Simulation summary

BaAsSe3 in P21/c, No. 14 by r2SCAN+rVV10 => mean phonon frequency ⟨ω⟩ for Ba atoms 78 1/cm, mean phonon frequency ⟨ω⟩ for As atoms 217 1/cm, mean phonon frequency ⟨ω⟩ for Se atoms 124 1/cm
V9S8 in P1, No. 1 by DFT (r2SCAN) => mean phonon frequency ⟨ω⟩ for V atoms 227 1/cm, mean phonon frequency ⟨ω⟩ for S atoms 274 1/cm
MnMgCa3O6 in R-3c, No. 167 by r2SCAN+U => mean phonon frequency ⟨ω⟩ for Ca atoms 227 1/cm, mean phonon frequency ⟨ω⟩ for Mg atoms 324 1/cm, mean phonon frequency ⟨ω⟩ for Mn atoms 359 1/cm, mean phonon frequency ⟨ω⟩ for O atoms 413 1/cm
SrGe2O5 in P-1, No. 2 by DFT (r2SCAN) => mean phonon frequency ⟨ω⟩ for Sr atoms 156 1/cm, mean phonon frequency ⟨ω⟩ for Ge atoms 284 1/cm, mean phonon frequency ⟨ω⟩ for O atoms 473 1/cm